Calculated properties

a-Ti₀.₆Al₀.₄O₁.₈/Ge interface / dielectric-dependent PBE0 (remark: a learned potential made the glass; this method failed its lab check) / theoretical forbidden gap width of the dielectric 5.346 eV
a-Al₂Mg₂O₅/Si₃Ge interface / dielectric-dependent PBE0 (remark: a learned potential made the glass; this method failed its lab check) / theoretical forbidden gap width of the dielectric 6.592 eV
a-Al₀.₆Si₀.₄O₁.₇/InGaP₂ interface / dielectric-dependent PBE0 (remark: a learned potential made the glass; this method failed its lab check) / theoretical forbidden gap width of the dielectric 8.140 eV
amorphous Al2Sn2O7 on 3C-SiC / dielectric-dependent PBE0 (remark: a learned potential made the glass; this method failed its lab check) / theoretical forbidden gap width of the dielectric 4.338 eV
a-Ti₀.₈Al₀.₂O₁.₉/MoSe₂ monolayer interface / dielectric-dependent PBE0 (remark: a learned potential made the glass; this method failed its lab check) / theoretical forbidden gap width of the dielectric 4.718 eV
a-Sr₀.₆Si₀.₄O₁.₄/GaN interface / dielectric-dependent PBE0 (remark: a learned potential made the glass) / theoretical forbidden gap width of the dielectric 6.364 eV